[PBEsol] CsRbSc2Se4 (P-6m2, #187): volume of the unit cell = 218.1 Å³, number of atoms in the cell = 8
[EAM (force field)] Co4Fe2NiPd3 (P1, #1): volume of the unit cell (10 atoms) = 124.6 Å³
[revPBE+D3] As2Cd4I3 (Pa-3, #205): volume of the unit cell = 2151 Å³, number of formula units Z = 8, volume per atom = 29.88 Å³
[r2SCAN] Au6PdTl (I4/mmm, #139): volume of the unit cell (Z = 2) = 287.4 Å³
[rev-vdW-DF2] As4CsFO6 (Amm2, #38): volume of the unit cell = 463.2 Å³, number of atoms in the cell = 24, volume per atom = 19.30 Å³
[r²SCAN+rVV10] Cs3AgSn4 (Pmmn): volume of the unit cell = 680.5 Å³, number of formula units Z = 2
[HSE06+D3] Cu2GeSTe3Zn (Cm, #8): volume of the unit cell (Z = 2) = 381.6 Å³
[PBEsol] Mg4STe3 (Cm, #8): volume of the unit cell (16 atoms) = 484.3 Å³
[r2SCAN] SrBiCuS3 (Pnma): volume of the unit cell = 546.7 Å³, number of formula units Z = 4, volume per atom = 22.78 Å³
[PBEsol] CrF5Li2O (Cm, #8): volume of the unit cell = 203.8 Å³, number of formula units Z = 2
[r2SCAN] AuNaRb (Pnma, #62): volume of the unit cell = 399.0 Å³, number of formula units Z = 4
[r2SCAN] Al15Mg8O32Ru (R-3m, #166): volume of the unit cell (hexagonal axes) = 1604 Å³, number of formula units Z = 3